Simulation summary

Compound & Space group & Method & Remark & Magnetic moment [μB/formula unit] \\
\hline
ScTiB4 & Pmmm & DFT (r2SCAN) & - & 0.00 \\
EuMg$_2$Sb$_2$ & P-3m1 & r²SCAN+D3 & in its own antiferromagnetic order & 0.00 \\
yavapaiite-type BaMoP$_2$O$_8$ & - & PW91 & other calculations of this phase find no net moment & 2.00 \\
Eu$_2$CuAu$_3$Pb$_4$ & C222 & DFT (r2SCAN) & another spin order may be lower & 13.96 \\
VMo$_2$TaTe$_8$ & P3m1 & r²SCAN+rVV10 & another spin order may be lower & 1.71 \\
Co6Ni4Pd3Cu11 & P4mm & DFT (r2SCAN) & the magnetic order is undecided & 13.48 \\
TlSr$_2$F$_2$ & I4/mmm & r²SCAN+rVV10 & - & 0.00 \\
Ba$_2$Tl$_3$Sn & P3m1 & DFT (r2SCAN) & - & 0.00 \\
Nb$_{14}$VGa & P4/mmm & DFT (r2SCAN) & - & 0.00 \\
Bi$_2$MnSnS$_6$ & C2/m & DFT (r2SCAN) & - & 0.00 \\
MgNi5 & Cmmm & r²SCAN+rVV10 & - & 2.70 \\
SrIr & R-3m & r²SCAN+rVV10 & - & 0.00 \\
Li4LuSc3C2O4 & R3m & DFT (r2SCAN) & - & 0.00 \\
IrCo$_3$ & P-6m2 & DFT (r2SCAN) & - & 5.94 \\
ZrNbO$_4$ & C2/m & DFT (r2SCAN) & - & 0.00 \\
Cs$_2$RbAgTe$_2$ & Cmcm & DFT (r2SCAN) & - & 0.00 \\